First-principles data

N4SmTb2Y [P2/m, no. 10] | r2SCAN (remark: 4f levels left out) | energy above hull 7 meV/atom | density 8.38 g/cm³
LiEuTiO4 [Pbcm] | r2SCAN | bulk modulus 116 GPa
AlCo3S8Zn2 [P-43m, no. 215] | r2SCAN | volume 16 Å³ per atom
Ba2BiCoO5 [Cmc21, no. 36] | r2SCAN+U | net magnetic moment 0.0 μB per atom
CaSn2 [Cmmm, no. 65], tin-119 Mössbauer spectra | r2SCAN | mean isomer shift against CaSnO3 or SnO2 2.48 mm/s
CoCrLiO4 [C2/c, no. 15] | r2SCAN+U shifted to the HSE06 gap | calculated onset above band gap 0.20 eV | onset of direct absorption at 10 per μm 2.26 eV | direct absorption at 589 nm 4.5 per μm | efficiency of an ideal solar cell 0.5 μm thick by direct absorption 19.4 %
RhTa13O34 [P1] | r2SCAN+rVV10 | formation energy -3.0 eV per atom
Cu2Y3 [Cmmm, no. 65] | r2SCAN | net magnetic moment 0.0 μB per atom